Calculated properties

SevenNet-l3i5 (machine-learned potential) predicts that trigonal AuPdSn<sub>2</sub> in P-3m1 has a cell volume V of 88.76 Å³, a number of atoms in the cell of 4 and a volume per atom of 22.19 Å³. optB88-vdW predicts that rhombohedral Bi<sub>2</sub>PS in R-3m has a volume of the unit cell (hexagonal axes) of 312.9 Å³ and a number of atoms in the cell of 12. r2SCAN gives Cu2ZnSnSe4 in P-42m a cell volume (Z = 1) of 184.9 Å³. vdW-DF3-opt2 predicts that C15 ZrFe2 in Fd-3m has a conventional cell volume (Z = 8) of 337.7 Å³ and a volume per atom of 14.07 Å³. r2SCAN gives rhombohedral yttrium monoaluminate (YAlO<sub>3</sub>) in R-3c a conventional cell volume (hexagonal axes, 30 atoms) of 303.0 Å³. PBEsol predicts that ZrSnS4 in Imma has a unit cell volume (Z = 4) of 554.3 Å³. MACE-MPA-0 (machine-learned potential) gives tetragonal Cr<sub>5</sub>Ga<sub>2</sub>Hf in P-4m2 a conventional cell volume (8 atoms) of 107.8 Å³ and a volume per atom of 13.47 Å³. HSE06 gives Li2InCl3 in Immm a unit-cell volume (12 atoms) of 272.3 Å³. PBE0 predicts that orthorhombic La<sub>2</sub>O<sub>5</sub>Sr<sub>2</sub> in Cmce has a volume of the conventional unit cell of 571.3 Å³ and a number of formula units Z of 4. r2SCAN0 predicts that monoclinic Cl<sub>7</sub>Nb<sub>3</sub>Se<sub>5</sub> in P2<sub>1</sub>/m has a cell volume (30 atoms) of 811.2 Å³. SevenNet-0+D3(BJ) (machine-learned potential) predicts that hexagonal CaOTeZn in P6<sub>3</sub>mc has a volume of the unit cell of 169.2 Å³, a number of atoms in the cell of 8 and a volume per atom of 21.15 Å³. r2SCAN gives Ti4CN2 in Cmcm a cell volume of 296.2 Å³ and a number of atoms in the cell of 28. AM05 predicts that rhombohedral CaCdCl<sub>6</sub>In<sub>2</sub> in R3 has a unit cell volume (hexagonal axes) of 860.5 Å³ and a number of formula units Z of 3. r2SCAN predicts that rhombohedral Na<sub>4</sub>Np<sub>3</sub>S<sub>8</sub>Ti in R-3m has a unit cell volume (hexagonal axes) of 1090 Å³ and a number of formula units Z of 3. PET-OMat-S (machine-learned potential) predicts that cubic GaLi<sub>3</sub> in Fm-3m has a conventional cell volume of 255.8 Å³ and a number of atoms in the cell of 16. PET-OMat-S (machine-learned potential) gives Ca4Pd2N in I4/mmm a unit cell volume (14 atoms) of 334.3 Å³. r2SCAN+rVV10 gives ZnSnWSe5 in P1 a unit cell volume (64 atoms) of 1516 Å³ and a volume per atom of 23.69 Å³. r2SCAN predicts that tetragonal Ca<sub>2</sub>F<sub>2</sub>Po in I4/mmm has a unit cell volume (10 atoms) of 203.1 Å³ and a volume per atom of 20.31 Å³. rMS-RPBEl predicts that tetragonal LaNiSb<sub>2</sub> in P4/nmm has a cell volume V (8 atoms) of 194.1 Å³ and a volume per atom of 24.26 Å³. r2SCAN predicts that monoclinic Bi<sub>4</sub>O<sub>11</sub>V<sub>2</sub> in Cm has a volume of the unit cell (34 atoms) of 484.2 Å³ and a volume per atom of 14.24 Å³. PBEsol gives trigonal Ca<sub>3</sub>CdS<sub>3</sub>Se<sub>3</sub>Zn<sub>2</sub> in P31m a volume of the conventional unit cell of 326.5 Å³, a number of atoms in the cell of 12 and a volume per atom of 27.21 Å³. PBE gives orthorhombic CoNiPt in Imm2 a unit cell volume (Z = 2) of 75.84 Å³. PET-OMat-S (machine-learned potential) gives orthorhombic O<sub>3</sub>RhSr in Imma a cell volume (Z = 4) of 249.5 Å³. PBEsol gives orthorhombic Bi<sub>4</sub>CaK<sub>2</sub>Rb<sub>2</sub>Sr<sub>3</sub> in Fmm2 a unit cell volume of 2133 Å³ and a number of formula units Z of 4. MACE-MPA-0 (machine-learned potential) gives delafossite CoO<sub>2</sub>Pd in R-3m a cell volume (hexagonal axes) of 131.9 Å³ and a number of atoms in the cell of 12. GFN1-xTB (tight binding) gives 2H-tungsten(IV) selenide (remark: doubtful: it relaxed to a cell whose proportions differ from the given one's by over 8%) a unit cell volume of 113.1 Å³, a number of atoms in the cell of 6 and a volume per atom of 18.85 Å³. LDA predicts that rhombohedral Al<sub>3</sub>SnSr<sub>2</sub> in R-3m has a cell volume V (hexagonal axes, Z = 3) of 418.9 Å³. TPSS gives D022 Pd<sub>3</sub>Ta a unit cell volume (8 atoms) of 121.8 Å³. r2SCAN+rVV10 predicts that triclinic BSc<sub>3</sub>Se<sub>6</sub> in P-1 has a volume of the unit cell of 455.4 Å³ and a number of formula units Z of 2. HSE06 predicts that tetragonal ordered LaPd<sub>2</sub>Ga<sub>0.5</sub>Al<sub>1.5</sub> in P-4m2 has a unit-cell volume of 197.2 Å³, a number of atoms in the cell of 10 and a volume per atom of 19.72 Å³. OFR2 gives tetragonal MoNi<sub>2</sub>Ti<sub>4</sub>W in P4/mmm a unit cell volume of 115.7 Å³ and a number of formula units Z of 1. r2SCAN gives tetragonal CoMnSi<sub>2</sub>Y in I-4m2 a volume of the conventional unit cell of 153.9 Å³ and a number of atoms in the cell of 10.